First-principles data

We ran r²SCAN with HSE06 band edges on N incorporated on the S sublattice in kesterite-type Cu2GeS4Zn (in the growth that favours it most) and found that its energy of defect formation with the Fermi level at the gap centre is 2.10 eV. We ran r²SCAN with HSE06 band edges on interstitial H in AgNiS3Sb [No. 19] (in the growth that favours it most) (remark: further charges may be stable) and found that its energy of defect formation with the Fermi level at the gap centre is 1.20 eV.